Simulation summary

Compound, Space group, Theory, Result
trigonal Ga₂Al₂SbAs₃, No. 156, PBEsol, volume of the unit cell 193.9 Å³; number of formula units Z 1
RbNa2Au3BiP, R3m, LDA, "volume of the unit cell (hexagonal axes, 24 atoms) 571.2 Å³; volume per atom 23.80 Å³"
orthorhombic Cs₂Ca₂H₂Cl₃F, No. 69, r2SCAN, volume of the unit cell 1018 Å³; number of atoms in the cell 40; volume per atom 25.46 Å³
rhombohedral LaAlH₆, No. 166, r2SCAN, "volume of the unit cell (hexagonal axes, Z = 3) 232.1 Å³; volume per atom 9.670 Å³"
vacancy-ordered double perovskite caesium hexachloroplumbate(IV), -, PBE, volume of the unit cell 1278 Å³; number of atoms in the cell 36
Ba2Sr2Ca2H7Cl4F, Pccm, r2SCAN, volume of the unit cell (Z = 2) 679.7 Å³
monoclinic InAl₃N₃P, No. 6, SevenNet-0+D3(BJ) (machine-learned potential), volume of the unit cell (Z = 1) 110.3 Å³; volume per atom 13.79 Å³
cubic LaRu₄P₁₂, No. 204, r2SCAN, volume of the unit cell (34 atoms) 527.7 Å³
rhombohedral ZnAlAsSe, No. 160, r²SCANh, volume of the unit cell (hexagonal axes) 272.5 Å³; number of atoms in the cell 12
cubic zirconium(III) nitride, -, PET-OMAD-S (machine-learned potential), volume of the unit cell (Z = 4) 94.23 Å³; volume per atom 11.78 Å³
wolframite indium orthotantalate, No. 13, vdW-DF3-opt1, volume of the unit cell (Z = 2) 145.2 Å³
tetragonal Mn₄FeAl₅, No. 123, r2SCAN, volume of the unit cell (10 atoms) 136.7 Å³; volume per atom 13.67 Å³
trigonal AuCuAl, No. 156, r²SCAN-L, volume of the unit cell (3 atoms) 44.62 Å³
tetragonal K₂CuAuF₆, No. 139, r2SCAN, volume of the unit cell 304.3 Å³; number of formula units Z 2; volume per atom 15.22 Å³
cubic Mg₂HfTiO₆, No. 225, r2SCAN, volume of the unit cell (40 atoms) 483.1 Å³
tetragonal Ba₄Sr₄Mg, No. 87, r2SCAN, volume of the unit cell 1028 Å³; number of formula units Z 2